Computed values

Q: What does r2SCAN+rVV10 give for monoclinic C9H7AgBF4N7 (No. 11)?
A: The convex hull distance ΔE_hull is 246 meV per atom, the E_coh is 5.04 eV atom⁻¹ and the crystallographic density D_x is 2.26 g cm⁻³.

Task: estimate the r2SCAN result for cubic NiCuAl2 (No. 225).
Answer: ε_2 at 3 eV excluding the intraband (Drude) term 12 and ε_2 at 5 eV excluding the intraband (Drude) term 11

Task: estimate the HSE06 result for Er on La's site in La2MgNiO6 (R-3) (remark: 4f levels left out).
Answer: trap level E_t − E_v (+2/0) 0.33 eV and trap depth E_c − E_t (+2/0) 2.35 eV

Q: What does AMSET (on r2SCAN's bands) give for monoclinic Ga2AlTe3 (No. 12)?
A: The electron mobility in the cell is 168.3 cm2/V·s and the hole mobility in the cell is 33.7 cm2/V·s.

Q: What does r2SCAN give for ZrTi2Sb3 (Pmc21)?
A: The spontaneous magnetization is 0.23 T and the spin polarization of the density of states at the Fermi level is -16 %.

Task: estimate the r2SCAN result for a (01-11)-oriented trigonal Li3GdSb2 surface (No. 164).
Answer: surface energy 0.56 J/m2

Q: What does r2SCAN give for the (100) surface of CoNi (Pmma)?
A: The surface energy is 2.31 J/m2.

Q: What does r2SCAN+rVV10 give for the Ca2N/SnSe2 monolayer contact (remark: the sheet didn't stay whole)?
A: The work per unit area to rigidly separate the interface is 2.37 J/m2, the interfacial spacing is 2.42 Å, the work function Φ of the contact is 3.61 eV and the ΔE_vac on adding the sheet is 1.40 eV.

Task: estimate the r2SCAN+U result for monoclinic MnCrGeF6 (No. 9).
Answer: largest local spin moment inside an integration sphere 4.14 Bohr magnetons, average spin splitting within 1 eV below the valence band maximum 0.012 eV, mean spin splitting ⟨ΔE_s⟩ of the empty bands (lowest 1 eV) 0.068 eV and energy of the most stable non-altermagnetic spin configuration with respect to the most stable altermagnetic one -0.1 meV per magnetic atom

Task: estimate the r2SCAN result for orthorhombic Er3GaS6 (No. 36).
Answer: electron effective mass m* 0.89 mₑ

Q: What does r2SCAN give for YScAg2Ge2 (P3m1)?
A: The cell volume per atom is 19.9 Å3/atom.

Task: estimate the r2SCAN+rVV10 result for the Pd(111)–Pt2Si(101) interface.
Answer: interfacial work of separation 3.07 J/m2, adhesion energy W_ad (capped at twice the metal's surface energy) 3.07 J/m2, Young's contact angle 51 degrees and interfacial separation 1.64 Å

Q: What does r2SCAN give for tetragonal PdNi2In (No. 123) (+2% biaxial strain in the (001) plane)?
A: The a-axis lattice constant is 3.921 Å, the cell parameter along the c axis is 3.654 Å, the crystallographic density D_x is 10.01 g cm⁻³, the average nearest-neighbor distance ⟨d_NN⟩ is 2.680 Å, the minimum distance from In to its nearest neighbors is 2.680 Å and the longest In bond length in the first coordination shell is 2.773 Å.

Q: What does r2SCAN give for the (100) surface of Cu4P3Se4 (P-1) (ending in Cu over P)?
A: The surface energy is 0.31 J/m2.

Q: What does HSE06 give for monoclinic MgMnF4 (No. 14)?
A: The electronic dielectric constant is 2.10, the refractive index n is 1.45, the Δn is 0.024, the electronic zero-frequency reflectivity R(0) is 0.034 and the optical polarizability is 4.61 Å³ per formula unit.
Experimentally, MgMnF4 (phase not stated) has a refractive index of 1.42 (at 589 nm, middle principal value).

Q: What does r2SCAN give for rhombohedral Sm2Cr2Fe15 (No. 166)?
A: The mean Bader effective charge Q_B of Sm is 1.47 e, the mean Bader effective charge Q_B of Cr is 0.35 e and the mean Bader effective charge Q_B of Fe is -0.24 e.